Simulation summary

Compound & Symmetry & Theory & Net magnetic moment [μB/atom] \\
\hline
YAg$_4$Al$_2$ & I4/mmm & DFT (r2SCAN) & 0.00 \\
Zr$_3$Fe$_3$CuGe$_2$ & P-62m & DFT (r2SCAN) & 0.81 \\
Ti2NiZn & Pmma & DFT (r2SCAN) & 0.00 \\
Li$_2$CaSiO$_4$ & I-42m & r2SCAN+rVV10 & 0.00 \\